{"compound": "β-dimagnesium silicide", "method": "PBEsol", "cell volume (12 atoms) [Å³]": 253.1}
{"compound": "Rb2AuGaCl6", "space_group": "Fm-3m", "method": "PET-MAD-S 1.6 (machine-learned potential)", "unit-cell volume (40 atoms) [Å³]": 1052, "volume per atom [Å³]": 26.31}
{"compound": "CNZr2", "space_group": "No. 123", "method": "PBE", "cell volume V [Å³]": 50.30, "number of atoms in the cell": 4}
{"compound": "CuMoV2", "space_group": "No. 123", "method": "r²SCAN+SOC", "volume of the conventional unit cell (Z = 1) [Å³]": 53.61}
{"compound": "LiSe2Si", "space_group": "No. 2", "method": "r2SCAN", "conventional cell volume (24 atoms) [Å³]": 559.2}
{"compound": "GeSiTaZr", "space_group": "No. 47", "method": "PBE", "unit cell volume [Å³]": 140.5, "number of formula units Z": 2}
{"compound": "WSi2 (tungsten silicide)", "space_group": "No. 225", "method": "PBE", "volume of the unit cell [Å³]": 204.3, "number of formula units Z": 4}
{"compound": "InGa3Al4N8", "space_group": "Cm", "method": "PBEsol", "unit cell volume [Å³]": 364.2, "number of atoms in the cell": 32, "volume per atom [Å³]": 11.38}
{"compound": "CsF6HfTl", "space_group": "No. 149", "method": "PBEsol", "volume of the conventional unit cell (Z = 1) [Å³]": 213.1}
{"compound": "Ge3C4", "space_group": "R3m", "method": "PET-OMat-S (machine-learned potential)", "cell volume V (hexagonal axes) [Å³]": 501.7, "number of atoms in the cell": 42}
{"compound": "Rb2PdI5", "space_group": "C2/m", "method": "r2SCAN", "volume of the conventional unit cell (Z = 4) [Å³]": 1389}
{"compound": "ordered Sr1.5Ca2.5NiS6", "space_group": "No. 155", "method": "PET-OMat-S (machine-learned potential)", "unit-cell volume (hexagonal axes, 66 atoms) [Å³]": 1463}